Q: What does DFT-HSE06 give for AlIr2Sr2Si (P4mm)?
A: The unit cell volume (Z = 1) is 142.6 Å³.

Q: What does DFT-PBEsol give for Y4SSe5 (C2/m)?
A: The cell volume V is 541.9 Å³, the number of atoms in the cell is 20 and the volume per atom is 27.10 Å³.

Task: estimate the DFT-PBEsol result for Cu2CaS2 (I4/mmm).
Answer: unit cell volume (Z = 2) 161.3 Å³

Q: What does DFT-PBEsol give for CaB2TiO6 (R-3c)?
A: The volume of the unit cell (hexagonal axes) is 627.2 Å³, the number of formula units Z is 6 and the volume per atom is 10.45 Å³.

Task: estimate the DFT-PBEsol result for kesterite SnZnAgCuS4.
Answer: cell volume 332.5 Å³, number of atoms in the cell 16 and volume per atom 20.78 Å³

Q: What does PET-MAD-S 1.6 (machine-learned potential) give for AlInCuZr (Pmmm)?
A: The volume of the unit cell (Z = 1) is 70.26 Å³.

Task: estimate the MACE-MPA-0 (machine-learned potential) result for Mo6SiAs (Pm-3).
Answer: volume of the conventional unit cell (Z = 1) 120.9 Å³

Q: What does PET-OMAD-S (machine-learned potential) give for ZnBeSeTe (Pmm2)?
A: The unit cell volume is 88.75 Å³ and the number of atoms in the cell is 4.

Q: What does DFT-r2SCAN give for CuPd2H2 (I4/mmm)?
A: The unit cell volume is 93.50 Å³, the number of atoms in the cell is 10 and the volume per atom is 9.350 Å³.

Q: What does DFT-PBEsol give for Sc5Se4S (I4/m)?
A: The unit cell volume is 383.2 Å³, the number of formula units Z is 2 and the volume per atom is 19.16 Å³.

Q: What does r2SCAN+rVV10 give for Au2BrCl (P4_2cm)?
A: The cell volume is 206.1 Å³ and the number of formula units Z is 2.

Task: estimate the r2SCAN+rVV10 result for LiSrBO3 (P21/c).
Answer: unit-cell volume 271.7 Å³, number of formula units Z 4 and volume per atom 11.32 Å³

Task: estimate the DFT-PBE result for LuPbKF6 (P31c).
Answer: unit cell volume 260.5 Å³ and number of atoms in the cell 18

Q: What does rev-vdW-DF2 give for Mo4SSe7 (Pm)?
A: The volume of the unit cell is 242.2 Å³, the number of formula units Z is 1 and the volume per atom is 20.18 Å³.

Task: estimate the MACE-MPA-0 (machine-learned potential) result for HgSn4Se5 (C2/m).
Answer: volume of the conventional unit cell 537.6 Å³, number of atoms in the cell 20 and volume per atom 26.88 Å³

Q: What does PET-MAD-S 1.6 (machine-learned potential) give for Li2SiO3 (Cmc2_1)?
A: The unit cell volume is 233.0 Å³, the number of formula units Z is 4 and the volume per atom is 9.709 Å³.

Q: What does DFT-r2SCAN give for Al5GaZn4 (C2/m)?
A: The cell volume V is 319.2 Å³, the number of atoms in the cell is 20 and the volume per atom is 15.96 Å³.

Q: What does WC give for CdK2Cs2P2 (R-3m)?
A: The cell volume V (hexagonal axes) is 823.5 Å³ and the number of atoms in the cell is 21.

Task: estimate the DFT-r2SCAN result for TiLaMgO4 (I4mm).
Answer: cell volume V 173.2 Å³ and number of atoms in the cell 14

Q: What does DFT-HSE06 give for In4Mg2Ge2AsP7 (Cm)?
A: The volume of the conventional unit cell is 772.5 Å³ and the number of formula units Z is 2.

Q: What does AM05 give for Mg2SiO4 (I-42d)?
A: The cell volume is 307.4 Å³, the number of atoms in the cell is 28 and the volume per atom is 10.98 Å³.

Q: What does DFT-PBEsol give for Ge6O (P-31m)?
A: The unit cell volume (Z = 1) is 118.8 Å³.

Q: What does r2SCAN+D3(BJ) give for Sn2S2SeTe (Pm)?
A: The volume of the unit cell is 157.3 Å³ and the number of atoms in the cell is 6.

Q: What does r2SCAN+rVV10 give for AlNb2B6 (P6/mmm)?
A: The unit cell volume (Z = 1) is 80.91 Å³.